Calculated properties

crystal	space group	case	method	deformation potential constant for holes [eV]
GeI₂Sr₂	P2₁/m, No. 11	temperature: 600, bands: hse06, carriers: holes, doping: 19	strained cells' levels (r²SCAN, without spin-orbit coupling)	1.7
rock-salt scandium mononitride	Fm-3m, No. 225	temperature: 300, bands: hse06, carriers: holes, doping: 19	strained cells' levels (r²SCAN, without spin-orbit coupling)	3.1